* TcSbO2F8 in P21/c, (010) surface, ending in O (out of SbOF2) over F, Tc, half a plane of O2F2, 2 F, 2 F, SbF2 (out of SbOF2) and SbOF2: r²SCAN+rVV10 computed gap at face 3.07 eV